First-principles data

GeS4 (P2_1, monoclinic) by r2SCAN+rVV10 => net spin moment 0.00 μB per atom
Dy6SbO12 (R-3, rhombohedral) by DFT (r2SCAN) => formation energy from the elements -3.42 eV/atom
RhPd3Zn4 (P4/mmm, tetragonal) by HSEsol => calculated E_g 0.00 eV
Na3AuTe2 (R-3c) by r2SCAN+rVV10 => electron density-of-states effective mass 0.86 m_0, N_c at 300 K 2e+19 cm⁻³, energy distance from the lowest conduction band to the next 0.19 eV, hole effective mass m_h* 0.94 m_0, valence band DOS mass 2.3 m_0, valence band effective density of states N_v at 300 K 8.8e+19 cm⁻³
Ta2Mo3 (R-3m) by hybrid DFT (HSE06) => calculated E_g 0.00 eV
Fe2Ir4GaAl (P4/mmm, tetragonal) by DFT (r2SCAN) => Fe-site μ_spin magnitude (incl. SOC) 3.39 Bohr magnetons, Ir-site μ_spin magnitude (incl. SOC) 0.56 Bohr magnetons, net spin moment μ_S from a spin-orbit calculation 9.00 μB per formula unit
VPd3 (Pm-3m), (111) surface, 8.9 Å film by hybrid DFT (HSE06) => calculated E_g 0.00 eV
CaGaAlSe4 (P4/nbm, tetragonal) by r2SCAN+rVV10 and r2SCAN => Fröhlich α (electrons) 1.07, E_b (electron polaron) 32 meV, electron effective mass including polaronic renormalisation 0.42 m_0, Fröhlich electron-phonon coupling parameter for holes 1.53, binding energy of the hole polaron 47 meV, hole effective mass including the polaron correction 0.93 m_0
Tl3TeO3F3 (R3m, rhombohedral) by DFT (r2SCAN) => V/N 19.4 Å³/atom
Cd3HgZn2Te6 (Cm, monoclinic) by WC (remark: doubtful: it includes the strain energy of another functional's geometry) => formation energy from the elements -0.33 eV/atom
C14 ScOs2 by vdW-DF-cx => net spin moment 0.00 μB per atom
strontium scandate (SrSc2O4) (Fd-3m, cubic) by DD-r2SCANH with spin-orbit coupling => DD-r²SCANH direct–fundamental gap difference E_g,dir − E_g 0.41 eV
Fr2TcBr6 (Fm-3m, cubic) by r2SCAN+rVV10 => V/N 34.6 Å³/atom
Tl3ZnBr5 (I4/mcm, tetragonal) by r2SCAN+rVV10 => energy above hull (E_hull) 0.0 meV per atom, energy of cohesion 2.79 eV/atom, ρ_calc 6.48 g/cm3, formation enthalpy with spin-orbit coupling -0.933 eV/atom
La2NiAu3Ga4 (P-4m2) by DFT (r2SCAN) => worst-axis ρ_0λ 39.4 ×10⁻¹⁶ Ω m²
TiRh (P4/mmm) by optB86b-vdW => formation energy from the elements -0.75 eV/atom [measured: TiRh (phase not stated): formation enthalpy = -143 kJ/mol (calorimetry at 1400 K, high-temperature mixing calorimetry)]